First-principles data

| compound | symmetry | system | functional | remark | result |
|---|---|---|---|---|---|
| CaNi3C4O12 | R32 | at a temperature of 300 K | r2SCAN+U | - | lattice thermal conductivity (a) 2.7 W/(m K); lattice thermal conductivity (b) 2.7 W/(m K) |
| (100) GaIn4As5 surface | I-4 | t_film = 4.7 Å | LDA | - | work function 4.45 eV |
| CsKMo3O10 | P-1 | - | r2SCAN | - | electrons per atom (filled shells, Cs 5p) 6.0; band centre from the valence band top (filled shells, Cs 5p) -5.42 eV; electrons per atom (filled shells, K 3p) 6.0; band centre from the valence band top (filled shells, K 3p) -10.65 eV; electrons per atom (filled shells, Mo 4d) 3.4; band centre from the valence band top (filled shells, Mo 4d) -3.56 eV |
| Ga2Al2ScN5 | I-4m2 | biaxial ε_∥ = -1%, (001) plane | MACE-MPA-0+D3(BJ) (machine-learned potential) | - | volume 11.5 Å³/atom |
| CuPt3Fe | C2/c | - | r2SCAN | - | volume 14.1 Å³/atom |
| Fe2YO5 | Cmc21 | - | r2SCAN+U | - | largest atomic moment 3.88 μB; magnetisation 0.00 T; lead of parallel spins over the best other order -53 meV per magnetic atom |
| ZnAgLaAs2 | P2/m | - | r2SCAN+rVV10 | - | energy of formation -0.83 eV/atom |
| V2NpNa3S6 | C2/m | - | r2SCAN | - | sizes of spin moments (with spin-orbit coupling, Np) 2.95 μB; sizes of spin moments (with spin-orbit coupling, V) 2.04 μB; net spin moment (with spin-orbit coupling) 7.87 μB per formula unit |
| W4S3Se5 | P3m1 | biaxial ε_∥ = +2.4%, (0001) plane | rVV10 | - | lowest optical phonon at the zone centre (negative if imaginary) 14.50 cm⁻¹ |
| Al2Si | Cmcm | - | r2SCAN | - | net moment 0.00 μB/atom |
| FeCs3Br5 | I4/mcm | - | r2SCAN+U+rVV10 and HSE06 | - | highest polar longitudinal frequency 259 cm-1 |
| AlY7 | Fm-3m | - | r2SCAN | - | nearest neighbours (Y–Al) 3.52 Å; nearest neighbours (Y–Y) 3.52 Å |
| AgHfF6 | R-3 | - | PBEsol | doubtful: it relaxed to a cell whose proportions differ from the given one's by over 8% | density of states within about 0.2 eV of the Fermi level 0.816 states/eV per atom |
| Bi2Fe2Ga2O9 | Pbam | - | r2SCAN+U shifted to the HSE06 gap | - | refractive index at 589 nm (along a) 2.16; refractive index at 589 nm (along b) 2.18; refractive index at 589 nm (along c) 2.16 |
| (010) Al3CuY2 surface | Cm | t_film = 6.6 Å | PBEsol | - | surface energy 1.46 J/m2 |
| IrRh2V3 | Cmmm | - | r2SCAN | metallic, and in good metals electrons carry most of the heat | bulk over shear modulus 2.12; longitudinal sound speed 5.83 km/s; transverse sound speed 3.14 km/s; mean sound speed 3.50 km/s; Debye temperature 437 K; minimum lattice thermal conductivity 1.2 W/(m K) |